DFT results

Formula, Space group, experiment, Method, Remark, Result
K3(B12H12)I, R-3m, -, HSE06, -, ε∞ 2.89; n 1.70; birefringence 0.005; sub-bandgap reflectance 0.067; optical polarizability 31.0 Å³ per formula unit
CaCuCrS3, P21/m, -, r2SCAN and HSE06, -, ε∞ 7.24; ionic contribution to the dielectric constant 7.50; n 2.69; birefringence 0.361; sub-bandgap reflectance 0.210; optical polarizability 17.3 Å³ per formula unit
ZrTi2O6, Cm, -, HSE06, -, ε∞ 4.90; n 2.21; birefringence 0.096; sub-bandgap reflectance 0.143; optical polarizability 14.0 Å³ per formula unit
La3CuO6, Cmc21, -, HSE06, -, ε∞ 4.61; n 2.15; birefringence 0.073; sub-bandgap reflectance 0.133; optical polarizability 20.6 Å³ per formula unit
TlFeBr3, Pnma, -, r2SCAN+U+rVV10 and HSE06, -, ε∞ 4.57; ionic contribution to the dielectric constant 7.95; n 2.14; birefringence 0.015; sub-bandgap reflectance 0.132; optical polarizability 17.9 Å³ per formula unit
CdZn3Te4, P-43m, -, r2SCAN and r2SCAN+rVV10, -, ε∞ 7.78; ionic contribution to the dielectric constant 2.69; n 2.79; birefringence 0.000; sub-bandgap reflectance 0.223; optical polarizability 39.3 Å³ per formula unit
Ba2GeSb4S10, P42/mbc, -, r2SCAN and r2SCAN+rVV10, -, ε∞ 6.95; ionic contribution to the dielectric constant 13.3; n 2.64; birefringence 0.073; sub-bandgap reflectance 0.202; optical polarizability 69.9 Å³ per formula unit
BaIn2Te4, P4/nbm, -, r2SCAN and r2SCAN+rVV10, -, ε∞ 7.50; ionic contribution to the dielectric constant 3.84; n 2.74; birefringence 0.421; sub-bandgap reflectance 0.216; optical polarizability 42.8 Å³ per formula unit
Sr3CaSe4, P4/mmm, -, HSE06, -, ε∞ 4.72; n 2.17; birefringence 0.001; sub-bandgap reflectance 0.137; optical polarizability 31.0 Å³ per formula unit
ye'elimite (Ca4Al6O12(SO4)), I-43m, Ca4Al6O12(SO4) (sodalite-like): refractive index = 1.566 (at 589 nm), HSE06, -, ε∞ 2.48; n 1.57; birefringence 0.000; sub-bandgap reflectance 0.050; optical polarizability 29.5 Å³ per formula unit
Cu2ZnGeTe2S2, Fmm2, -, HSE06, -, ε∞ 8.94; n 2.99; birefringence 0.158; sub-bandgap reflectance 0.249; optical polarizability 31.4 Å³ per formula unit
double perovskite Sm2NiMnO6, -, -, HSE06, -, ε∞ 5.48; n 2.34; birefringence 0.037; sub-bandgap reflectance 0.161; optical polarizability 16.0 Å³ per formula unit
Rb2ThF6, P-62m, -, r2SCAN, -, ε∞ 2.29; ionic contribution to the dielectric constant 5.48; n 1.51; birefringence 0.030; sub-bandgap reflectance 0.042; optical polarizability 11.2 Å³ per formula unit
SrGa2S4, Fddd, -, r2SCAN, -, ε∞ 4.83; ionic contribution to the dielectric constant 3.86; n 2.20; birefringence 0.218; sub-bandgap reflectance 0.140; optical polarizability 22.2 Å³ per formula unit
VO2, C2/m, "VO2 (P21/c): electronic permittivity = 9.7, refractive index = 2.51 (at 630 nm)", r2SCAN+U and HSE06, -, ε∞ 5.76; ionic contribution to the dielectric constant 12.2; n 2.40; birefringence 0.542; sub-bandgap reflectance 0.170; optical polarizability 4.86 Å³ per formula unit
Ba2WO5, Pnma, -, HSE06, -, ε∞ 3.98; n 2.00; birefringence 0.072; sub-bandgap reflectance 0.110; optical polarizability 14.6 Å³ per formula unit
Ga3O3(PO4), R3m, -, r2SCANh, -, ε∞ 3.10; min. optical phonon freq. (Γ point) 70 cm-1; highest phonon frequency at Γ with the non-analytical term correction 1228 cm-1
La5Gd3O12, P1, -, HSE06, -, ε∞ 3.74; n 1.93; birefringence 0.003; sub-bandgap reflectance 0.101; optical polarizability 39.6 Å³ per formula unit
AgMg2InSe4, I-42m, -, HSE06, -, ε∞ 5.36; n 2.32; birefringence 0.024; sub-bandgap reflectance 0.157; optical polarizability 30.3 Å³ per formula unit
CsReF6, R-3, -, HSE06, -, ε∞ 2.20; n 1.48; birefringence 0.023; sub-bandgap reflectance 0.038; optical polarizability 9.77 Å³ per formula unit
BaFeN3, Cmcm, -, r2SCAN and HSE06, has imaginary modes, ε∞ 8.08; n 2.84; birefringence 1.002; sub-bandgap reflectance 0.230; optical polarizability 12.7 Å³ per formula unit; maximum polar-mode LO frequency ωLO 1555 cm-1
elpasolite Rb2KFeF6, -, -, r2SCAN+U and HSE06, has imaginary modes, ε∞ 2.08; n 1.44; birefringence 0.000; sub-bandgap reflectance 0.033; optical polarizability 11.0 Å³ per formula unit; maximum polar-mode LO frequency ωLO 546 cm-1
Ba2SrCaS4, P2/m, -, HSE06, -, ε∞ 4.37; n 2.09; birefringence 0.009; sub-bandgap reflectance 0.125; optical polarizability 29.0 Å³ per formula unit
6H-Ba3YRu2O9, -, -, r2SCAN and HSE06, -, ε∞ 5.55; ionic contribution to the dielectric constant 18.7; n 2.36; birefringence 0.500; sub-bandgap reflectance 0.163; optical polarizability 31.5 Å³ per formula unit